Calculated properties

Ba₂FePbS₆ (#123)
functional: PBEsol
remark: another spin order may be lower
total magnetic moment: 3.71 μB/formula unit

V₂Ag₄GaSi (#166)
functional: PBEsol
remark: another spin order may be lower
total magnetic moment: 4.71 μB/formula unit

LiO3 (Cm)
functional: r2SCAN
total magnetic moment: 0.00 μB/formula unit

SmNi2P2 (Fmmm)
functional: PBEsol+SOC
total magnetic moment: 0.00 μB/formula unit

Mn₅Si₃C (#193)
functional: LDA
remark: the magnetic order is undecided
total magnetic moment: 0.46 μB/formula unit

PbTaSe₂ (#187)
functional: rev-vdW-DF2
total magnetic moment: 0.00 μB/formula unit

PdCoB (#69)
functional: LDA
remark: another spin order may be lower
total magnetic moment: 0.89 μB/formula unit

MoReSe₄ (#187)
functional: PW91
remark: another spin order may be lower
total magnetic moment: 0.55 μB/formula unit

Ni₆GaO₈ (#225)
functional: r2SCAN
total magnetic moment: 0.00 μB/formula unit

MgNiGe3O8 (R-3m)
functional: r2SCAN
total magnetic moment: 0.00 μB/formula unit

ScAl₄N₅ (#160)
functional: r2SCAN
total magnetic moment: 0.00 μB/formula unit

Cs2RhS2 (Ibam)
functional: r²SCAN+rVV10
total magnetic moment: 0.00 μB/formula unit

In2Hf2Ta2N3 (P-3m1)
functional: r2SCAN
total magnetic moment: 0.00 μB/formula unit

Yb2HfTa2C5 (R-3m)
functional: r2SCAN
remark: the magnetic order is undecided
total magnetic moment: 0.00 μB/formula unit

rock-salt magnesium telluride
functional: HSE06
total magnetic moment: 0.00 μB/formula unit

MoHg₈As₇P₈ (#1)
functional: r2SCAN
total magnetic moment: 0.00 μB/formula unit

Mo7Co (Cmmm)
functional: PBE
remark: another spin order may be lower
total magnetic moment: 1.81 μB/formula unit

Ca₂IrN₂ (#139)
functional: r2SCAN
total magnetic moment: 0.00 μB/formula unit

Mg₄Mo₂O₉ (#15)
functional: r²SCAN+U
total magnetic moment: 2.00 μB/formula unit

Cu₃VTe₃S (#160)
functional: r2SCAN
total magnetic moment: 0.00 μB/formula unit

zircon-type yttrium orthovanadate
functional: r2SCAN
total magnetic moment: 0.00 μB/formula unit

Cs₂Ni₃S₄ (#69)
functional: r2SCAN
total magnetic moment: 0.00 μB/formula unit

Ba₂Ir₉Al₉ (#129)
functional: r²SCAN+rVV10
remark: the magnetic order is undecided
total magnetic moment: 0.05 μB/formula unit

NaGd2TaO6 (P21/c)
functional: r2SCAN
total magnetic moment: 0.00 μB/formula unit

CuP₃O₉ (#19)
functional: r2SCAN
total magnetic moment: 2.00 μB/formula unit

NaSrSb (#216)
functional: r²SCAN+rVV10
total magnetic moment: 0.00 μB/formula unit